Computed values

At the r²SCAN+rVV10 level, the (20-1) facet of Ta2RhS6 (C2/m) (S-terminated, with 2 S beneath) shows a cleavage energy per unit area of 24.6 meV/Å² and an average surface stress (f_xx + f_yy)/2 (positive in tension) of 0.1 N/m.